With r2SCAN+rVV10, we obtain for GaTeI (space group No. 14) an energy above hull of 0.0 meV/atom, a cohesive energy of 2.82 eV/atom, a density of 5.12 g/cm³ and a formation energy with spin-orbit coupling of -0.480 eV/atom. Experimentally, GaTeI (phase not stated) has a density of 4.75 g/cm³.
Calculations on a neutral O vacancy in Ba2TiO4 (space group P21/c) (site 4e at 0.28 0.01 0.57, O-rich) with r2SCAN meta-GGA yield a formation energy of 6.31 eV.
With r2SCAN+SOC, we obtain for the indium sulfide In2S3 (space group No. 44) a undoped conductivity over relaxation time (900 K) of 0.0037 ×10¹⁸ per Ω m s.
Calculations on Sc6SiAs2Te3 (space group No. 12) with r2SCAN meta-GGA yield a mean interband ε2 from 800 to 2500 nm of 4.9.